Calculated properties

formula & symmetry & case & theory & remark & result \\
\hline
quadruple perovskite Mn7BiO12 & C2/m, no. 12 & - & r²SCAN+U & - & net spin magnetisation including spin-orbit coupling 27.98 μB per formula unit \\
MgNa2GeBr6 & R3, no. 146 & - & r²SCAN+rVV10 & - & Ge NQCC (absolute value) 0.131 MHz; highest pure quadrupole resonance frequency of germanium 0.022 MHz \\
ordered CdSe0.25S0.75 & R3m, no. 160 & selenium-on-cadmium antisite, 3a (0, 0, 0.5) & r²SCAN+rVV10 with HSE06 band edges & further charges may be stable & number of unpaired electrons in the +1 charge state 1; number of unpaired electrons in the 0 charge state 0.00; number of unpaired electrons in the -1 charge state 1 \\
Au2Ti & I4/mmm, no. 139 & - & DFT (PBEsol) & - & ΔE_f -0.49 eV atom⁻¹ \\